{"compound": "GdLaON", "space_group": "P2/m", "method": "HSE06 hybrid DFT", "remark": "another spin order may be lower", "total spin moment per formula unit [μB]": 6.98}